DFT results

formula, space group, case, theory, remark, result
Sm-Au-Al compound SmAu₃Al₇, R-3c, "(10-11) surface, Al-terminated, with Al, AuAl and Al beneath", r2SCAN, -, work function 4.38 eV
Sc-Zr-Cu-Al compound ScZr₂Cu₃Al₃, Amm2, -, HSE06, -, ΔHf -0.47 eV atom⁻¹
Ba-Ca-Sn compound BaCaSn, Pnma, -, r2SCAN's bands fitted to HSE06's (with spin-orbit coupling), -, E_CBM − E_VBM of the bands used (HSE06+SOC) 0.58 eV
hafnium indium nitride (Hf₂In₂N), R-3m, P = 8 GPa, PET-OMAD-S (machine-learned potential), -, lowest optical phonon frequency at Γ (imaginary shown as negative) 66.29 1/cm
scandium osmium germanide (ScOsGe), P-62m, -, r2SCAN, -, "abs. cross section per particle volume (small sphere in water, 400–700 nm) 9.2 μm²/μm³; abs. cross section per particle volume (small sphere in water, 700–1350 nm) 2.3 μm²/μm³"
BaSrF4, I41/amd, -, r2SCAN, -, electron eff. mass (ab plane) 0.53 mₑ; electron effective mass along c 0.52 mₑ
copper vanadium oxide (Cu₃VO₄), I-42m, -, r2SCAN + spin-orbit coupling, "The undoped crystal's own electrons and holes change the coefficient by 10 μV/K or more up to 10²⁰ per cm³ at 600 K and up to 10²⁰ at 900 K, and the second set's often at heavier doping and lower temperature too. Those values, of which some even have their sign reversed, hang on the gap, and on giving electrons and holes the same relaxation time. r2SCAN usually makes a gap too narrow. HSE06 gives these bands a gap of 1.79 eV", Seebeck coefficient at zero doping and T = 300 K -417 uV/K; Seebeck coefficient at zero doping and T = 600 K -264 uV/K; Seebeck coefficient at zero doping and T = 900 K -210 uV/K
CuScS2, P3m1, -, r2SCAN + spin-orbit coupling, "The undoped crystal's own electrons and holes change the coefficient by 10 μV/K or more up to 10¹⁸ per cm³ at 900 K, and the second set's often at heavier doping and lower temperature too. Those values hang on the gap, and on giving electrons and holes the same relaxation time. r2SCAN usually makes a gap too narrow. HSE06 gives these bands a gap of 1.89 eV", ratio of a-axis electrical conductivity to relaxation time at 600 K without doping 0.00032 ×10¹⁸ per Ω m s; ratio of a-axis electrical conductivity to relaxation time at 900 K without doping 0.021 ×10¹⁸ per Ω m s; relaxation-time-normalized electrical conductivity of the undoped crystal parallel to the c axis at 600 K 0.00030 ×10¹⁸ per Ω m s; relaxation-time-normalized electrical conductivity of the undoped crystal parallel to the c axis at 900 K 0.018 ×10¹⁸ per Ω m s
Zr₂N₂Se, P6₃/mmc, -, r2SCAN + spin-orbit coupling, "The undoped crystal's own electrons and holes change the coefficient by 10 μV/K or more up to 10¹⁸ per cm³ at 600 K and up to 10¹⁹ at 900 K, and the second set's often at heavier doping and lower temperature too. Those values hang on the gap, and on giving electrons and holes the same relaxation time. r2SCAN usually makes a gap too narrow", Seebeck coefficient at zero doping and T = 300 K -129 uV/K; Seebeck coefficient at zero doping and T = 600 K -129 uV/K; Seebeck coefficient at zero doping and T = 900 K -126 uV/K
ordered Sr₀.₅Ca₀.₅Ga₂O₄, Imm2, at 300 kelvin, r2SCAN, -, grain-interior phonon thermal conductivity parallel to a at 100 nm grain size 1.5 W/m·K; κL ∥ b (within one 100 nm grain) 1.4 W/m·K; phonon thermal conductivity in the c direction inside one 100 nm grain 1.5 W/m·K
Ti-Fe-Ni compound TiFe₃Ni₁₂, P4/mmm, -, r2SCAN, -, mean Bader atomic volume of titanium 8.8 Å3; mean Bader atomic volume of iron 10.1 Å3; mean Bader atomic volume of nickel 11.4 Å3
KTbP₂O₇·2H₂O, P2₁/c, -, r2SCAN, -, effective mass of holes along c* 17 mₑ; hole effective mass along the b axis 21 mₑ